Simulation summary

Ni2LiNa3K2O4 [C222, no. 21] by PET-OMat-S (machine-learned potential) => unit cell volume (24 atoms) 386.8 Å³
Cd4ZnS4Se [P1, no. 1] by SevenNet-0+D3(BJ) (machine-learned potential) => unit cell volume 246.4 Å³, number of formula units Z 1
YSi2 (yttrium disilicide) [P6/mmm, no. 191] by PBE0 => unit cell volume (3 atoms) 56.40 Å³
Ag-In compound Ag2In [P6_3/mmc, no. 194] by PBEsol => unit cell volume 110.7 Å³, number of formula units Z 2